Simulation summary

Task: estimate the r2SCAN with independent particles and HSE06's gap, where absorption reaches 1 per μm result for TeO2 (P212121, No. 19) (remark: by direct transitions alone, 0.10 eV above the indirect gap).
Answer: optical absorption edge taken at α = 1 μm⁻¹ 4.17 eV

Task: estimate the r2SCAN with independent particles and G0W0's gap, where absorption reaches 1 per μm result for Hf7ZrO16 (P1, No. 1) (remark: by direct transitions alone, 0.29 eV above the indirect gap).
Answer: optical absorption edge taken at α = 1 μm⁻¹ 6.65 eV

Task: estimate the r2SCAN with independent particles and HSE06's gap, where absorption reaches 1 per μm result for Tl4MgNb2O8 (C2/m, No. 12) (remark: 0.33 eV above the gap).
Answer: optical absorption edge taken at α = 1 μm⁻¹ 3.46 eV

Q: What does r2SCAN with independent particles and HSE06's gap, where absorption reaches 1 per μm give for Li6Zn2In4Ga8Se12S5 (P-3m1) (remark: 0.44 eV above the gap)?
A: The optical absorption edge taken at α = 1 μm⁻¹ is 1.90 eV.

Q: What does r2SCAN with independent particles and HSE06's gap, where absorption reaches 1 per μm give for cubic BAs (gap: HSE06, wavelength: 589, thickness: 500) (remark: by direct transitions alone, 2.28 eV above the indirect gap)?
A: The optical absorption edge taken at α = 1 μm⁻¹ is 4.11 eV.